{"compound": "orthorhombic LaGaO₃", "lab value": "linear thermal expansion coefficient = 9 10⁻⁶/K (303 to 773 K)", "method": "fully quasi-harmonic phonons in HSE06 (with r²SCAN's k-mesh correction)", "mean linear thermal expansion at 300 K in the full quasi-harmonic approximation by HSE06 [10⁻⁶/K]": 7.7}
{"compound": "hexagonal TiTa₃B₈", "space_group": "P6/mmm, hexagonal", "method": "fully quasi-harmonic phonons in HSE06 (with r²SCAN's k-mesh correction)", "mean linear thermal expansion at 300 K in the full quasi-harmonic approximation by HSE06 [10⁻⁶/K]": 6.0}